RhNiHf$_4$ in I422 by r²SCAN => V$_{zz}$(Hf) 17.2 ×10²¹ V/m², electric field gradient asymmetry η at the hafnium nucleus 0.95, modulus of the hafnium nuclear quadrupole coupling e²Qq/h 1405 MHz, position of the highest-frequency peak in the hafnium NQR spectrum 272 MHz, V$_{zz}$(Rh) -6.12 ×10²¹ V/m², electric field gradient asymmetry η at the rhodium nucleus 0.00
Pd$_5$RhTi$_6$ in Immm by r²SCAN => V$_{zz}$(Rh) -0.36 ×10²¹ V/m², electric field gradient asymmetry η at the rhodium nucleus 0.93